DFT results

1. SnGe₂O₆ (P4₂/mnm, No. 136): the study of doping limits (r²SCAN+rVV10, against HSE06's band edges) p-type dopability limit above the valence band edge 0.54 eV, n-type pinning energy below the CBM -1.55 eV
2. PtSbAs (P2₁3, No. 198): the study of doping limits (r²SCAN+rVV10, against HSE06's band edges) p-type dopability limit above the valence band edge -1.60 eV, n-type pinning energy below the CBM -1.01 eV